{"formula": "GdIn3Ga8F36", "sg": "P321", "case": "element: Gd", "xc": "a learned potential, harmonic, at constant volume, without any electrons' part, on a structure that the potential relaxed and DFT didn't", "harmonic heat capacity at 298 K by a learned potential [J/(mol K)]": 979}
{"formula": "Ti8Mn2Co5Rh", "sg": "I4/mmm", "xc": "PBEsol+DMFT", "electronic heat capacity coefficient γ [mJ/(mol K²)]": 51.52}
{"formula": "CaIrF6", "sg": "R-3", "xc": "DFT (r2SCAN)", "isochoric heat capacity (50 K) [J/(mol K)]": 43.2, "isochoric heat capacity (100 K) [J/(mol K)]": 90.4, "isochoric heat capacity (200 K) [J/(mol K)]": 145.6, "isochoric heat capacity (298 K) [J/(mol K)]": 168.8, "isochoric heat capacity (600 K) [J/(mol K)]": 190.4, "isochoric heat capacity (1000 K) [J/(mol K)]": 196.0}
{"formula": "Mg7Au2Ga", "sg": "P3m1", "xc": "DFT (r2SCAN)", "energy above hull [meV/atom]": 56, "cohesive energy [eV/atom]": 2.49, "states at Fermi level [per eV per atom]": 0.35, "unenhanced Sommerfeld coefficient [mJ/(mol K²)]": 8.2, "density [g/cm³]": 5.07, "formation energy with spin-orbit coupling [eV/atom]": -0.341}
{"formula": "LaScNi2", "sg": "Amm2", "xc": "PBEsol+DMFT", "electronic heat capacity coefficient γ [mJ/(mol K²)]": 7.044}
{"formula": "CaCuSn", "sg": "Imm2", "xc": "DFT (r2SCAN)", "energy above hull [meV/atom]": 4, "cohesive energy [eV/atom]": 3.58, "states at Fermi level [per eV per atom]": 0.34, "unenhanced Sommerfeld coefficient [mJ/(mol K²)]": 2.43, "density [g/cm³]": 5.56, "formation energy with spin-orbit coupling [eV/atom]": -0.497}
{"formula": "delafossite EuCuO2", "xc": "DFT (r2SCAN)", "vibrational entropy (50 K) [J/(mol K)]": 13.2, "vibrational entropy (100 K) [J/(mol K)]": 37.2, "vibrational entropy (200 K) [J/(mol K)]": 78.0, "vibrational entropy (298 K) [J/(mol K)]": 109.2, "vibrational entropy (600 K) [J/(mol K)]": 172.0, "vibrational entropy (1000 K) [J/(mol K)]": 221.2}
{"formula": "Sr3FeSb2O9", "sg": "C2/m", "xc": "r2SCAN+U", "energy above hull [meV/atom]": 57, "states at Fermi level [per eV per atom]": 0.06, "unenhanced Sommerfeld coefficient [mJ/(mol K²)]": 2.0, "density [g/cm³]": 6.01, "formation energy with spin-orbit coupling [eV/atom]": -2.384}
{"formula": "ThB12", "sg": "Fm-3m", "xc": "DFT (r2SCAN)", "energy above hull [meV/atom]": 27, "cohesive energy [eV/atom]": 6.43, "states at Fermi level [per eV per atom]": 0.12, "unenhanced Sommerfeld coefficient [mJ/(mol K²)]": 3.6, "density [g/cm³]": 5.48, "formation energy with spin-orbit coupling [eV/atom]": -0.256}
{"formula": "ScZr2Sb2", "sg": "P4/mbm", "xc": "DFT (r2SCAN)", "energy above hull [meV/atom]": 83, "cohesive energy [eV/atom]": 4.91, "states at Fermi level [per eV per atom]": 0.51, "unenhanced Sommerfeld coefficient [mJ/(mol K²)]": 6.00, "density [g/cm³]": 6.80, "formation energy with spin-orbit coupling [eV/atom]": -0.812}
{"formula": "TbMoO4F", "sg": "P21/c", "xc": "DFT (r2SCAN)", "vibrational entropy (50 K) [J/(mol K)]": 12.6, "vibrational entropy (100 K) [J/(mol K)]": 43.4, "vibrational entropy (200 K) [J/(mol K)]": 105.0, "vibrational entropy (298 K) [J/(mol K)]": 154.0, "vibrational entropy (600 K) [J/(mol K)]": 258.3, "vibrational entropy (1000 K) [J/(mol K)]": 342.3}
{"formula": "Rh2PtInB", "sg": "P4/mmm", "xc": "DFT (r2SCAN)", "energy above hull [meV/atom]": 28, "cohesive energy [eV/atom]": 5.47, "states at Fermi level [per eV per atom]": 0.11, "unenhanced Sommerfeld coefficient [mJ/(mol K²)]": 1.25, "density [g/cm³]": 12.29, "formation energy with spin-orbit coupling [eV/atom]": -0.428}
{"formula": "MgScHfFe(1 1 0) surface", "sg": "P4mm", "case": "8.6 Å thin film", "xc": "PBEsol+DMFT", "electronic heat capacity coefficient γ [mJ/(mol K²)]": 6.016}
{"formula": "ZrN", "sg": "P63/mmc", "xc": "DFT (r2SCAN)", "energy above hull [meV/atom]": 59, "cohesive energy [eV/atom]": 7.13, "states at Fermi level [per eV per atom]": 0.25, "unenhanced Sommerfeld coefficient [mJ/(mol K²)]": 1.18, "density [g/cm³]": 7.25, "measured": "ZrN (B1, Fm-3m): Sommerfeld coefficient = 2.66 mJ/(mol K²) (low-temperature specific heat); ZrN (Fm-3m): cohesive energy = 335 kcal/mol; ZrN (cubic, Fm-3m): density = 7.09 g/cm³ (298 K)"}
{"formula": "TaCo2B2", "sg": "I4/mmm", "xc": "PBEsol, harmonic, at constant volume", "harmonic heat capacity at 298 K by PBEsol [J/(mol K)]": 95.0}
{"formula": "Rb2CuCrSe4", "sg": "Fddd", "xc": "r2SCAN+rVV10", "energy above hull [meV/atom]": 56, "cohesive energy [eV/atom]": 3.40, "states at Fermi level [per eV per atom]": 0.45, "unenhanced Sommerfeld coefficient [mJ/(mol K²)]": 8.40, "density [g/cm³]": 4.42}
{"formula": "YAg3", "sg": "I4/mmm", "xc": "DFT (r2SCAN)", "energy above hull [meV/atom]": 52, "cohesive energy [eV/atom]": 3.39, "states at Fermi level [per eV per atom]": 0.51, "unenhanced Sommerfeld coefficient [mJ/(mol K²)]": 4.76, "density [g/cm³]": 8.51}
{"formula": "SrCaIrGa", "sg": "R3m", "xc": "r2SCAN+rVV10", "energy above hull [meV/atom]": 43, "cohesive energy [eV/atom]": 4.17, "states at Fermi level [per eV per atom]": 0.64, "unenhanced Sommerfeld coefficient [mJ/(mol K²)]": 6.04, "density [g/cm³]": 5.36, "formation energy with spin-orbit coupling [eV/atom]": -0.462}
{"formula": "MgMn6As4", "sg": "P-6m2", "xc": "DFT (r2SCAN)", "energy above hull [meV/atom]": 61, "cohesive energy [eV/atom]": 3.35, "states at Fermi level [per eV per atom]": 0.50, "unenhanced Sommerfeld coefficient [mJ/(mol K²)]": 13.0, "density [g/cm³]": 6.00}
{"formula": "rock-salt SnP", "sg": "Fm-3m", "xc": "PET-OMAD-S (machine-learned potential)", "mean linear thermal expansion coefficient at 300 K [10⁻⁶/K]": 15.92, "mean Grüneisen parameter at 300 K": 1.982, "heat capacity at constant pressure at 300 K [J/(mol K)]": 48.74, "entropy at 298.15 K [J/(mol K)]": 71.82}
{"formula": "V5MnRu2", "sg": "I4/mmm", "xc": "DFT (r2SCAN)", "energy above hull [meV/atom]": 35, "cohesive energy [eV/atom]": 5.20, "states at Fermi level [per eV per atom]": 0.57, "unenhanced Sommerfeld coefficient [mJ/(mol K²)]": 10.72, "density [g/cm³]": 8.20}
{"formula": "Ni8Ga2Si", "sg": "C2/m", "xc": "DFT (r2SCAN)", "energy above hull [meV/atom]": 70, "cohesive energy [eV/atom]": 4.61, "states at Fermi level [per eV per atom]": 0.80, "unenhanced Sommerfeld coefficient [mJ/(mol K²)]": 20.8, "density [g/cm³]": 8.77}
{"formula": "non-crystalline C0.73H0.27 (mass density 2.692 g cm⁻³)", "xc": "r2SCAN+rVV10", "remark": "a learned potential made the glass; the glass is under strong stress", "vibrational entropy at 300 K [k_B per atom]": 0.398, "zero-point energy [meV/atom]": 218}
{"formula": "ZrCoGe3", "sg": "Pbcm", "xc": "DFT (r2SCAN)", "energy above hull [meV/atom]": 24, "cohesive energy [eV/atom]": 4.81, "states at Fermi level [per eV per atom]": 0.43, "unenhanced Sommerfeld coefficient [mJ/(mol K²)]": 5.05, "density [g/cm³]": 7.53}